Computed values

According to HSE06 hybrid DFT, KLi2VS4 (Ama2) has a calculated minimum direct energy gap of 2.45 eV and a calculated band gap with SOC of 2.45 eV.

At the B3LYP level, ErBiW2O9 (No. 62) (r2SCAN-optimized structure) (remark: 4f levels left out) shows a calculated minimum direct energy gap of 4.73 eV.

At the HSE06 hybrid DFT level, NaTlTeF6 (No. 163) shows a calculated minimum direct energy gap of 4.79 eV, a calculated band gap with SOC of 4.50 eV and a calculated SOC-corrected minimum direct gap of 4.52 eV.

According to r²SCAN+U, FeTiSbO6 (No. 102) has a calculated minimum direct energy gap of 2.16 eV and a calculated band gap with SOC of 2.16 eV.

At the HSE06 hybrid DFT level, Zn2SiSe4 (No. 121) shows a calculated minimum direct energy gap of 3.26 eV and a calculated band gap with SOC of 3.11 eV.

At the HSE06 hybrid DFT level, Li3AlMo2O6(AsO4)2 (P-1) shows a calculated minimum direct energy gap of 4.49 eV and a calculated band gap with SOC of 4.48 eV.

According to HSE06 hybrid DFT, Rb2NaPaTe4 (No. 10) has a calculated minimum direct energy gap of 1.75 eV, a calculated band gap with SOC of 1.41 eV and a calculated SOC-corrected minimum direct gap of 1.57 eV.

According to r²SCAN+U+rVV10, K3Tl3CrBr8 (No. 12) has a calculated minimum direct energy gap of 1.42 eV and a calculated band gap with SOC of 1.35 eV.

According to r²SCAN+rVV10, ordered W0.75Mo0.25Se0.5S1.5 (No. 156) has a calculated minimum direct energy gap of 0.81 eV and a calculated band gap with SOC of 0.58 eV.

At the HSE06 hybrid DFT level, K2CdFeCl6 (P-1) shows a calculated minimum direct energy gap of 3.55 eV.

According to HSE06 hybrid DFT, LiPb2InO6 (R3) has a calculated minimum direct energy gap of 1.68 eV, a calculated band gap with SOC of 1.64 eV and a calculated SOC-corrected minimum direct gap of 1.67 eV.

According to r²SCAN+rVV10, C11H21AlO6 (No. 2) has a calculated minimum direct energy gap of 3.99 eV.

According to HSE06 hybrid DFT, C12H14CuF3O2 (No. 2) has a calculated minimum direct energy gap of 3.47 eV and a calculated band gap with SOC of 3.44 eV.

According to HSE06 hybrid DFT, Fr2LiSbBr6 (Fm-3m) has a calculated minimum direct energy gap of 3.46 eV, a calculated band gap with SOC of 2.92 eV and a calculated SOC-corrected minimum direct gap of 3.36 eV.

At the HSE06 hybrid DFT level, C18H12MnN2O4 (No. 2) shows a calculated minimum direct energy gap of 2.62 eV.

According to HSE06 hybrid DFT, MgVO2 (No. 227) has a calculated minimum direct energy gap of 3.05 eV.

According to HSE06 hybrid DFT, Nb2Fe2BiSb (No. 6) has a calculated minimum direct energy gap of 1.63 eV, a calculated band gap with SOC of 1.31 eV and a calculated SOC-corrected minimum direct gap of 1.59 eV.

At the HSE06 hybrid DFT level, Cu4ZrTe4 (No. 121) shows a calculated minimum direct energy gap of 2.17 eV.

According to HSE06 hybrid DFT, SrLa2MnAl2O9 (No. 139) has a calculated minimum direct energy gap of 3.50 eV, a crystal density of 6.32 g/cm3 and a formation energy ΔE_cp relative to the most competing phases of 2 meV per atom.

At the HSE06 hybrid DFT level, LaCrF6 (R-3m) shows a calculated minimum direct energy gap of 5.89 eV.

At the r²SCANh level, SrCN2 (I4/mcm) shows a calculated minimum direct energy gap of 4.41 eV, a calculated band gap with SOC of 4.23 eV, a crystal density of 3.81 g/cm3 and a formation energy ΔE_cp relative to the most competing phases of 30 meV per atom.

At the HSE06 hybrid DFT level, BaAu2SnSeS3 (No. 1) shows a calculated minimum direct energy gap of 1.73 eV, a calculated band gap with SOC of 1.42 eV and a calculated SOC-corrected minimum direct gap of 1.69 eV.

According to HSE06 hybrid DFT, chondrodite (Mg5Si2O8F2) has a calculated minimum direct energy gap of 7.02 eV and a calculated band gap with SOC of 7.02 eV.

At the HSE06 hybrid DFT level, CuFeO(AsO4) (Pnnm) shows a calculated minimum direct energy gap of 3.72 eV and a calculated band gap with SOC of 3.67 eV.